Pd$_{5}$CuZn$_{6}$ in Cmmm, #65 was studied in r2SCAN meta-GGA, where its minimum Pd–Zn interatomic distance equals 2.60 Å and its minimum Cu–Zn interatomic distance equals 2.63 Å.
Within r2SCAN meta-GGA, TiNb$_{2}$Sn in P4$_{2}$/mmc, #131 is found to have a NN Nb–Nb separation of 2.63 Å, a NN Ti–Ti separation of 2.67 Å and a minimum Nb–Sn interatomic distance of 2.94 Å.
ordered Ba$_{3}$Sb$_{1.5}$As$_{0.5}$ in P2$_{1}$/c, #14 was studied in r2SCAN+rVV10, where its bulk modulus equals 25 GPa.
Within r2SCAN with independent particles and G0W0's gap, where absorption reaches 1 per μm, TaSiO$_{4}$ in C2/m, #12 (remark: by direct transitions alone, 0.52 eV above the indirect gap) is found to have a photon energy at α = 1 × 10⁴ cm⁻¹ of 2.01 eV.
Within r2SCAN + SOC, p-type transport in BiSbTe$_{2}$S in R3m, #160 (remark: The undoped crystal's own electrons and holes change the coefficient by 10 μV/K or more up to 10¹⁸ per cm³ at 300 K, up to 10¹⁹ at 600 K and up to 10²⁰ at 900 K, and the second set's often at heavier doping and lower temperature too. Those values hang on the gap, and on giving electrons and holes the same relaxation time. r2SCAN usually makes a gap too narrow. HSE06 gives these bands a gap of 0.05 eV) is found to have a maximum PF/τ at 600 K of 49 ×10¹⁰ W/(m K² s) and a maximum PF/τ at 900 K of 83 ×10¹⁰ W/(m K² s).
NaCu$_{3}$Re$_{6}$Te$_{3}$S$_{8}$ in R-3c, #167 was studied in r2SCAN meta-GGA, where its net magnetic moment μ equals 0.00 μB per atom.
The (10-10) face of ScNb$_{2}$B$_{6}$ in P6/mmm, #191 (4.6-Å-thick slab) was studied in DFT-LDA (remark: doubtful: it includes the strain energy of another functional's geometry), where its surface energy σ equals 4.37 J m-2.
Within r2SCAN+rVV10, C$_{8}$H$_{14}$O$_{4}$ in P2$_{1}$/c, #14 is found to have an electron effective mass of 6.40 mₑ.